compound; space group; method; result
ZnAl2SnN4; Pm; PET-OMat-S (machine-learned potential); unit cell volume (Z = 1) 97.87 Å³
Ni3Te4; R-3m, rhombohedral; vdW-DF2; "unit cell volume (hexagonal axes) 520.2 Å³; number of formula units Z 3"